Calculated properties

GGA-PBE run on Rb2PtSb2 (Cmcm) finished: calculated density = 5.41 g/cm3, E_compound − E_competing phases = -67 meV per atom, crystal binding energy relative to isolated atoms = 2.96 eV per atom